{"formula": "AlCaGe", "sg": "P63/mmc, #194", "xc": "r²SCAN", "unit cell volume [Å³]": 269.4, "number of formula units Z": 4, "volume per atom [Å³]": 22.45}